Simulation summary

(100)-oriented AgCr2O4 surface (Fd-3m, cubic) by r2SCAN -> H2 adsorption energy ΔE_ads in the molecular state from r2SCAN -0.20 eV